Simulation summary

| compound | space group | method | average Bader volume of V [Å3] | average Bader volume of Zn [Å3] | average Bader volume of Al [Å3] |
|---|---|---|---|---|---|
| V5ZnAl4 | P4/mmm | r²SCAN | 13.3 | 15.9 | 15.2 |